First-principles data

r2SCAN meta-GGA run on NbPt2Cu (Pmmn) finished: formation energy relative to the convex hull = 0.0 meV atom⁻¹, energy of cohesion = 6.03 eV atom⁻¹, electronic DOS g(E_F) = 0.42 per eV per atom, bare electronic specific heat coefficient γ = 4.00 mJ/(mol K²), density ρ = 15.27 g/cm^3, heat of formation with spin-orbit effects included = -0.593 eV atom⁻¹
r2SCAN meta-GGA run on Ca2CuGe3 (Fmmm) finished: formation energy relative to the convex hull = 0.0 meV atom⁻¹, energy of cohesion = 3.88 eV atom⁻¹, electronic DOS g(E_F) = 0.15 per eV per atom, bare electronic specific heat coefficient γ = 2.10 mJ/(mol K²), density ρ = 4.67 g/cm^3
r2SCAN meta-GGA run on Ti3O (P-31c) finished: formation energy relative to the convex hull = 6 meV atom⁻¹, energy of cohesion = 5.75 eV atom⁻¹, electronic DOS g(E_F) = 0.53 per eV per atom, bare electronic specific heat coefficient γ = 4.96 mJ/(mol K²), density ρ = 4.91 g/cm^3
r2SCAN meta-GGA run on Sc2VGaN (P4/mmm) finished: formation energy relative to the convex hull = 72 meV atom⁻¹, energy of cohesion = 5.18 eV atom⁻¹, electronic DOS g(E_F) = 0.47 per eV per atom, bare electronic specific heat coefficient γ = 5.55 mJ/(mol K²), density ρ = 4.85 g/cm^3